DFT results

- SnPb3Ge2Si2 [C2, monoclinic]: LAK computed VBM–CBM gap 0.00 eV
- LaMg3Zn2 [C2/m, monoclinic]: DFT-r2SCAN computed VBM–CBM gap 0.00 eV